Task: estimate the PBEsol+DMFT at 600 K, paramagnetic result for IrMoO6 in P21/c.
Answer: effective mass enhancement from dynamical mean-field theory 1.00, linear specific-heat coefficient γ (DMFT, per f.u.) 10.3 mJ/(mol K²), DMFT local moment μ_loc (instantaneous) 1.57 Bohr magnetons, local magnetic moment at long times in dynamical mean-field theory 0.05 Bohr magnetons and DMFT gap in the paramagnetic phase 0.0 eV